Computed values

Crystal; Symmetry; Functional; Real part ε1 of the complex permittivity for 633 nm light; Imaginary relative permittivity (2nk) at 633 nm
CaLaPdPt; F-43m; r²SCAN; 1.5; 15
Ta6ReTc; I4/mmm; r²SCAN; -2.1; 22
NiGeAs4; P21/c; r²SCAN; 9.4; 31
SrNiSnAs; Cmcm; r²SCAN; -0.14; 15
ScPt2Si3; C2/m; r²SCAN; 6.1; 20
NbSe3; Cmcm; r2SCAN+rVV10; 4.6; 5.3
YMg2Rh; Cmcm; r²SCAN; -3.2; 15
YMnCoP2; I-4m2; r²SCAN; 2.4; 17